monoclinic Ti2TaS6 in C2/m by rVV10 -> ΔE_f -1.4 eV/atom